DFT results

r²SCAN predicts that CuAu$_{2}$F$_{6}$ [C2/c] (remark: has imaginary modes; without LO-TO splitting) has a highest Γ-point phonon frequency of 583 cm-1.